compound & space group & functional & result \\
\hline
LiNiO$_2$ (lithium nickel dioxide) & Pmmn & r²SCAN+U & volume of the conventional unit cell (Z = 2) 66.80 Å³ \\
Rb$_2$CoNpO$_6$ & I4/mmm & r²SCAN+U & volume of the unit cell 311.2 Å³; number of atoms in the cell 20 \\
B2Te5 & I4/m & PET-OMAD-S+D3(BJ) (machine-learned potential) & volume of the conventional unit cell 327.5 Å³; number of atoms in the cell 14; volume per atom 23.40 Å³ \\
ZrNbSi$_2$P$_2$ & P4mm & MS-PBEl & unit cell volume 96.41 Å³; number of atoms in the cell 6 \\